First-principles data

Ca2PdAuAl2Ge2 (space group Pm) was studied in r2SCAN, where its cell volume (Z = 1) equals 169.8 Å³.

SrCaPb<sub>2</sub>O<sub>6</sub> (space group No. 31) was studied in r2SCAN, where its cell volume equals 284.8 Å³, its number of formula units Z equals 2 and its volume per atom equals 14.24 Å³.

LiLaTe<sub>2</sub> (space group No. 156) was studied in r²SCAN+rVV10, where its cell volume equals 138.0 Å³ and its number of formula units Z equals 1.

Within r2SCAN, SrF2 (space group Pnma) is found to have a cell volume (Z = 4) of 176.2 Å³ and a volume per atom of 14.68 Å³.

Within r²SCAN+rVV10+SOC, InSnSb (space group No. 216) is found to have a cell volume (12 atoms) of 379.3 Å³.

Within r2SCAN, MnInAlS<sub>4</sub> (space group No. 74) is found to have a cell volume (28 atoms) of 569.2 Å³.

Sc2ZrS (space group C2/m) was studied in LDA, where its cell volume (8 atoms) equals 159.1 Å³.

HfZrTaCu (space group I4/mmm) was studied in HISS, where its cell volume equals 304.1 Å³ and its number of formula units Z equals 4.

Within SevenNet-0 (machine-learned potential), Ti<sub>5</sub>FeSn<sub>2</sub>O (space group No. 8) is found to have a cell volume of 281.9 Å³, a number of atoms in the cell of 18 and a volume per atom of 15.66 Å³.

SrHgGeSe<sub>4</sub> (space group No. 40) was studied in PBEsol, where its cell volume (28 atoms) equals 768.5 Å³.

Within PBEsol, MoP (molybdenum monophosphide) (space group No. 194) is found to have a cell volume of 112.9 Å³ and a number of atoms in the cell of 8.

PdGaAl (space group F-43m) was studied in LDA, where its cell volume (12 atoms) equals 199.1 Å³.